rev-vdW-DF2 run on trigonal Ge₂Sb₂Te₅ finished: unit cell volume = 271.3 Å³, number of formula units Z = 1
DFT-PBE run on NbW₂ [I4/mmm] finished: unit cell volume = 100.3 Å³, number of atoms in the cell = 6